formula	space group	system	method	remark	result
monoclinic Sn5Ni2	C2/c, No. 15	-	DFT-r2SCAN	-	field gradient Vzz (Ni) 0.91 ×10²¹ V/m²; field gradient's asymmetry (Ni) 0.25; quadrupole coupling size (Ni) 3.58 MHz; highest NQR line (Ni) 1.81 MHz
cubic Fe4MgY	F-43m, No. 216	-	DFT-r2SCAN	-	nearest neighbours (Fe–Fe) 2.54 Å; nearest neighbours (Mg–Fe) 2.99 Å; nearest neighbours (Y–Fe) 2.99 Å
monoclinic Ca2SrBa3S6	C2/m, No. 12	-	r2SCAN+rVV10	-	electron mass (at 12° from a) 0.44 m_e; electron mass (across that direction) 0.45 m_e
Ni6Pt2Sb	P-1	-	DFT-r2SCAN	-	electrons per atom (filled shells, Ni 3d) 8.9; band centre from the Fermi level (filled shells, Ni 3d) -1.95 eV; electrons per atom (filled shells, Pt 5d) 9.0; band centre from the Fermi level (filled shells, Pt 5d) -3.94 eV; electrons per atom (filled shells, Sb 5s) 1.6; band centre from the Fermi level (filled shells, Sb 5s) -11.24 eV
B2 FeTi	-	-	BLYP	-	bulk modulus 179 GPa
orthorhombic La3BO3N2	Pnma, No. 62	temperature: 300 K	DFT-r2SCAN	-	frequency below which heat is carried (50%) 59 cm-1; frequency below which heat is carried (90%) 187 cm-1
TbMg (110) on Sr2SnS4 (100)	-	-	r2SCAN+rVV10	this method failed a lab check: work of separation	work of separation 2.42 J/m²
titanium nitride (100) on RbSmS2 (0001)	-	-	r2SCAN+rVV10	-	shortest distance across 3.30 Å; interface dipole 0.809 eV
amorphous Mo54Fe46	-	-	DFT-r2SCAN	a learned potential made the glass	density 9.156 g/cm³; mean coordination 12.784; mean bond length 2.740 Å; formation energy 0.311 eV/atom
monoclinic MnZnN	Cm, No. 8	-	DFT-r2SCAN	-	magnetic moment 0.00 μB per atom
monoclinic rhodium diarsenide (RhAs2)	P2_1/c, No. 14	bands: hse06, direction: fastest, kelvin: 300, field: 100, length: 50, screening: 0.001	ensemble Monte Carlo (on r2SCAN's valleys corrected by HSE06, with an input set by hand)	with an input chosen by hand	drift velocity of electrons at 100 kV/cm 0.17 10⁷ cm/s; mean energy of electrons at 100 kV/cm 0.060 eV; mean velocity of electrons over their first 50 nm at 100 kV/cm 0.16 10⁷ cm/s; electron mobility along the field by Monte Carlo 31 cm²/(V s)
D022 Pd3Nb	I4/mmm, No. 139	under +1.8% shear between [110] and [001]	PET-MAD-S 1.6 (machine-learned potential)	without LO-TO splitting	highest zone-center phonon 205 cm⁻¹